Calculated properties

r²SCAN+rVV10 predicts that Cl$_{2}$I$_{4}$In$_{2}$Zr (C2/m) has an energy above the hull (EAH) of 28 meV atom⁻¹, an E$_{coh}$ of 3.30 eV per atom, a mass density of 4.75 g cm⁻³ and a formation energy with SOC of -1.096 eV per atom.